Calculated properties

PET-MAD-S 1.6 (machine-learned potential) run on CdZn2STeSe in Cm finished: cell volume V = 610.3 Å³, number of formula units Z = 4
DFT-r2SCAN run on PtAuIn4 in P4/mmm, tetragonal finished: cell volume V (Z = 1) = 136.1 Å³
r²SCAN+U run on BaSrFeO4 in Aea2, orthorhombic finished: cell volume V (28 atoms) = 398.7 Å³
DFT (LDA) run on LuMoN3 in Ama2, orthorhombic finished: cell volume V (Z = 4) = 267.2 Å³
DFT-r2SCAN run on MoCoZn2 in P4mm, tetragonal finished: cell volume V = 53.32 Å³, number of atoms in the cell = 4
r²SCAN+rVV10 run on LiBaBr3 in Cmcm, orthorhombic finished: cell volume V = 568.2 Å³, number of formula units Z = 4
DFT-PBEsol run on SrCu2O2 in I41/amd, tetragonal finished: cell volume V = 285.1 Å³, number of formula units Z = 4, volume per atom = 14.26 Å³
DFT-PBE run on CsBaBi in Pnma, orthorhombic finished: cell volume V (12 atoms) = 620.6 Å³
DFT-r2SCAN run on YTa7O19 in P-6c2 finished: cell volume V = 664.7 Å³, number of formula units Z = 2
DFT-r2SCAN run on RbBaCoH6 in F-43m, cubic finished: cell volume V (Z = 4) = 504.0 Å³, volume per atom = 14.00 Å³
MACE-MPA-0 (machine-learned potential) run on SiGeO4 in I41md, tetragonal finished: cell volume V = 213.1 Å³, number of formula units Z = 4
DFT-r2SCAN run on Y3Sb5O12 in I213 finished: cell volume V (80 atoms) = 1249 Å³